rutile tin dioxide by rigid-ion Morse (force field) => conventional cell volume (6 atoms) 71.80 Å³
alpha-quartz beryllium fluoride by PET-OMat-S (machine-learned potential) => cell volume 107.1 Å³, number of atoms in the cell 9
CaBGeN [P4/nmm] by DFT (PBEsol) => unit cell volume 110.5 Å³, number of formula units Z 2
Nb2NiAl3 [R-3m] by HSE06 hybrid DFT => conventional cell volume (hexagonal axes) 265.2 Å³, number of formula units Z 3
ilmenite-type ZnMnO3 by r2SCAN+U => unit cell volume (hexagonal axes) 293.1 Å³, number of formula units Z 6
Na5Hg3 [I4/mcm] by DFT (PBE) => unit cell volume 942.7 Å³, number of formula units Z 4
rock-salt ScN [Fm-3m] by HSE06+D3 => cell volume V 87.60 Å³, number of formula units Z 4, volume per atom 10.95 Å³
Zn2SSe [P3m1] by PET-OMat-S (machine-learned potential) => volume of the conventional unit cell (4 atoms) 87.60 Å³, volume per atom 21.90 Å³
Hf5Ni3 [P4/mmm] by HSE06 hybrid DFT => unit cell volume (Z = 1) 140.6 Å³
EuTaWB6 [Imm2] by r2SCAN meta-GGA => conventional cell volume (18 atoms) 194.6 Å³, volume per atom 10.81 Å³
YbPtPb2 [P4/mmm] by DFT (PBEsol) => unit cell volume (Z = 1) 90.02 Å³
Cs2AgRhF6 [Fm-3m] by rev-vdW-DF2 => unit cell volume (40 atoms) 704.6 Å³